DFT results

Task: estimate the r2SCAN result for Y3RuO7 (space group C2221).
Answer: isochoric heat capacity (50 K) 31 J/(mol K), isochoric heat capacity (100 K) 88 J/(mol K), isochoric heat capacity (200 K) 173 J/(mol K), isochoric heat capacity (298 K) 216 J/(mol K), isochoric heat capacity (600 K) 256 J/(mol K) and isochoric heat capacity (1000 K) 267 J/(mol K)

Q: What does r2SCAN give for RuSeS (space group P2₁3)?
A: The isochoric heat capacity (50 K) is 7.2 J/(mol K), the isochoric heat capacity (100 K) is 30.0 J/(mol K), the isochoric heat capacity (200 K) is 56.7 J/(mol K), the isochoric heat capacity (298 K) is 65.7 J/(mol K), the isochoric heat capacity (600 K) is 72.3 J/(mol K) and the isochoric heat capacity (1000 K) is 73.8 J/(mol K).

Q: What does r2SCAN give for Cu₂MgP₂O₈ (space group P1)?
A: The isochoric heat capacity (50 K) is 29 J/(mol K), the isochoric heat capacity (100 K) is 83 J/(mol K), the isochoric heat capacity (200 K) is 165 J/(mol K), the isochoric heat capacity (298 K) is 214 J/(mol K), the isochoric heat capacity (600 K) is 282 J/(mol K) and the isochoric heat capacity (1000 K) is 307 J/(mol K).

Task: estimate the r2SCAN+rVV10 result for C4H14Cl4HgN2 (space group P21/c).
Answer: isochoric heat capacity (50 K) 92 J/(mol K), isochoric heat capacity (100 K) 162 J/(mol K), isochoric heat capacity (200 K) 220 J/(mol K), isochoric heat capacity (298 K) 260 J/(mol K), isochoric heat capacity (600 K) 378 J/(mol K) and isochoric heat capacity (1000 K) 470 J/(mol K)

Q: What does r2SCAN give for LiSrGaN2 (space group C2/m)?
A: The isochoric heat capacity (50 K) is 16.0 J/(mol K), the isochoric heat capacity (100 K) is 41.5 J/(mol K), the isochoric heat capacity (200 K) is 78.0 J/(mol K), the isochoric heat capacity (298 K) is 97.5 J/(mol K), the isochoric heat capacity (600 K) is 116.5 J/(mol K) and the isochoric heat capacity (1000 K) is 121.5 J/(mol K).

Q: What does r2SCAN+rVV10 give for ordered Mg₀.₅Hg₀.₅Se (space group P3m1)?
A: The isochoric heat capacity (50 K) is 20.6 J/(mol K), the isochoric heat capacity (100 K) is 34.2 J/(mol K), the isochoric heat capacity (200 K) is 44.4 J/(mol K), the isochoric heat capacity (298 K) is 47.2 J/(mol K), the isochoric heat capacity (600 K) is 49.2 J/(mol K) and the isochoric heat capacity (1000 K) is 49.6 J/(mol K).

Q: What does r2SCAN give for krieselite (Al₂GeO₄F₂)?
A: The isochoric heat capacity (50 K) is 9.0 J/(mol K), the isochoric heat capacity (100 K) is 42.3 J/(mol K), the isochoric heat capacity (200 K) is 109.8 J/(mol K), the isochoric heat capacity (298 K) is 152.1 J/(mol K), the isochoric heat capacity (600 K) is 200.7 J/(mol K) and the isochoric heat capacity (1000 K) is 215.1 J/(mol K).

Q: What does r2SCAN give for Ti₄GeN₃ (space group P6₃/mmc)?
A: The isochoric heat capacity (50 K) is 15.2 J/(mol K), the isochoric heat capacity (100 K) is 56.8 J/(mol K), the isochoric heat capacity (200 K) is 121.6 J/(mol K), the isochoric heat capacity (298 K) is 154.4 J/(mol K), the isochoric heat capacity (600 K) is 186.4 J/(mol K) and the isochoric heat capacity (1000 K) is 194.4 J/(mol K).

Task: estimate the r2SCAN+rVV10 result for In₂CaTe₄ (space group I422).
Answer: isochoric heat capacity (50 K) 97.3 J/(mol K), isochoric heat capacity (100 K) 144.2 J/(mol K), isochoric heat capacity (200 K) 165.9 J/(mol K), isochoric heat capacity (298 K) 170.8 J/(mol K), isochoric heat capacity (600 K) 173.6 J/(mol K) and isochoric heat capacity (1000 K) 174.3 J/(mol K)

Task: estimate the r2SCAN result for Na5UO6 (space group C2/m).
Answer: isochoric heat capacity (50 K) 40 J/(mol K), isochoric heat capacity (100 K) 119 J/(mol K), isochoric heat capacity (200 K) 217 J/(mol K), isochoric heat capacity (298 K) 256 J/(mol K), isochoric heat capacity (600 K) 287 J/(mol K) and isochoric heat capacity (1000 K) 295 J/(mol K)

Q: What does r2SCAN+rVV10 give for CaSO₄·2H₂O gypsum?
A: The isochoric heat capacity (50 K) is 30 J/(mol K), the isochoric heat capacity (100 K) is 76 J/(mol K), the isochoric heat capacity (200 K) is 134 J/(mol K), the isochoric heat capacity (298 K) is 170 J/(mol K), the isochoric heat capacity (600 K) is 226 J/(mol K) and the isochoric heat capacity (1000 K) is 253 J/(mol K).
Experimentally, it has a heat capacity of 186 J/(mol K) for CaSO4(H2O)2 (gypsum, 289 to 319 K).

Q: What does r2SCAN give for Ba₂As₂O₅ (space group P2₁/c)?
A: The isochoric heat capacity (50 K) is 56.7 J/(mol K), the isochoric heat capacity (100 K) is 110.7 J/(mol K), the isochoric heat capacity (200 K) is 162.0 J/(mol K), the isochoric heat capacity (298 K) is 187.2 J/(mol K), the isochoric heat capacity (600 K) is 212.4 J/(mol K) and the isochoric heat capacity (1000 K) is 219.6 J/(mol K).

Task: estimate the r2SCAN result for RhLaBa₃O₆ (space group R-3c).
Answer: isochoric heat capacity (50 K) 58 J/(mol K), isochoric heat capacity (100 K) 126 J/(mol K), isochoric heat capacity (200 K) 206 J/(mol K), isochoric heat capacity (298 K) 238 J/(mol K), isochoric heat capacity (600 K) 264 J/(mol K) and isochoric heat capacity (1000 K) 271 J/(mol K)

Task: estimate the r2SCAN+rVV10 result for TiGeTe6 (space group C2/m).
Answer: isochoric heat capacity (50 K) 93.6 J/(mol K), isochoric heat capacity (100 K) 152.8 J/(mol K), isochoric heat capacity (200 K) 184.8 J/(mol K), isochoric heat capacity (298 K) 192.8 J/(mol K), isochoric heat capacity (600 K) 197.6 J/(mol K) and isochoric heat capacity (1000 K) 199.2 J/(mol K)

Task: estimate the r2SCAN result for Sc₄SbN₃ (space group P6₃/mmc).
Answer: isochoric heat capacity (50 K) 17.6 J/(mol K), isochoric heat capacity (100 K) 62.4 J/(mol K), isochoric heat capacity (200 K) 130.4 J/(mol K), isochoric heat capacity (298 K) 161.6 J/(mol K), isochoric heat capacity (600 K) 188.8 J/(mol K) and isochoric heat capacity (1000 K) 195.2 J/(mol K)

Q: What does r2SCAN give for NiAs-type SnIr?
A: The isochoric heat capacity (50 K) is 20.2 J/(mol K), the isochoric heat capacity (100 K) is 37.4 J/(mol K), the isochoric heat capacity (200 K) is 46.2 J/(mol K), the isochoric heat capacity (298 K) is 48.2 J/(mol K), the isochoric heat capacity (600 K) is 49.4 J/(mol K) and the isochoric heat capacity (1000 K) is 49.8 J/(mol K).